First-principles data

Compound	Space group	Method	Result
SbIn3S4Te2	Cm	r²SCAN	volume of the unit cell 656.4 Å³; number of atoms in the cell 20
trizinc diarsenide (Zn3As2)	P42/nmc	r²SCAN0	volume of the unit cell 811.6 Å³; number of formula units Z 8
Nb2HfN3	P4/mmm	r²SCAN	volume of the unit cell (Z = 2) 132.0 Å³; volume per atom 11.00 Å³
PtIr2Sc4	R-3m	MACE-MPA-0 (machine-learned potential)	volume of the unit cell (hexagonal axes, 21 atoms) 401.3 Å³
Sn4Pt2Rh	C2/m	HISS	volume of the unit cell 286.1 Å³; number of atoms in the cell 14; volume per atom 20.44 Å³
SnNi4Lu	F-43m	CHGNet 0.3.0 (machine-learned potential)	volume of the unit cell 340.4 Å³; number of formula units Z 4; volume per atom 14.18 Å³
TiPt3Sb5	C2/m	r²SCAN+rVV10	volume of the unit cell (36 atoms) 796.7 Å³
PtLi	P63/mmc	PBE	volume of the unit cell (4 atoms) 55.68 Å³
SnCr2MnO6	R3	PBEsol	volume of the unit cell (hexagonal axes) 315.1 Å³; number of atoms in the cell 30; volume per atom 10.50 Å³
roquesite (copper indium disulfide)	-	revPBE+D3	volume of the unit cell (Z = 4) 331.8 Å³
PdY2Ge	P21/m	r²SCAN	volume of the unit cell (8 atoms) 184.1 Å³; volume per atom 23.01 Å³
GaHf4N3	P63/mmc	PBEsol	volume of the unit cell 211.0 Å³; number of formula units Z 2
ordered Sc0.4Ga0.6N	Imm2	r²SCAN+SOC	volume of the unit cell 250.8 Å³; number of atoms in the cell 20
tripotassium hexafluoroaluminate (K3AlF6)	Fm-3m	r²SCAN	volume of the unit cell (Z = 4) 624.0 Å³
yellow-phase rubidium triiodoplumbate	-	PET-OMAD-S+D3(BJ) (machine-learned potential)	volume of the unit cell 769.0 Å³; number of atoms in the cell 20
Cd4Sb2Te	I4/mmm	r²SCAN+D3(BJ)-ATM+SOC	volume of the unit cell (14 atoms) 450.9 Å³